Computed values

r2SCAN+rVV10 predicts that MgHg2S3 (Cmc21) has an energy above hull of 53 meV/atom, a cohesive energy of 2.76 eV/atom, a density of 5.90 g/cm³ and a formation energy with spin-orbit coupling of -0.682 eV/atom.
r2SCAN meta-GGA predicts that ordered CdSiAs1.5P0.5 (No. 5) has a largest shear thickness coupling k2 of 0.4 %, a largest clamped film e31f of 0.17 C/m² and a largest harvesting figure of 0.2 GPa.
HSE06 hybrid DFT predicts that GaMnCsF6 (No. 74) has a calculated least direct gap of 4.68 eV.
HSE06 hybrid DFT predicts that ErBiGeO5 (Pbca) (remark: 4f levels left out) has a calculated band gap of 4.81 eV.
r2SCAN meta-GGA gives Ba2Mg16In (R3m) a field gradient Vzz (In) of -5.18 ×10²¹ V/m², a field gradient's asymmetry (In) of 0.00, a quadrupole coupling size (In) of 96.7 MHz and a highest NQR line (In) of 16.1 MHz.
r2SCAN meta-GGA gives Mg3Rh2Cu3 (Pmmm) an electrons per atom (filled shells, Rh 4d) of 8.9, a band centre from the Fermi level (filled shells, Rh 4d) of -2.30 eV, an electrons per atom (filled shells, Cu 3d) of 9.8 and a band centre from the Fermi level (filled shells, Cu 3d) of -3.03 eV.
HSE06 hybrid DFT gives Ni3MoO4(TeO3)2 (P212121) a calculated band gap of 3.99 eV.
r2SCAN meta-GGA predicts that Y2PdAg (Fm-3m) has a mean Bader basin volume (Y) of 16.3 Å³, a mean Bader basin volume (Pd) of 29.9 Å³ and a mean Bader basin volume (Ag) of 27.8 Å³.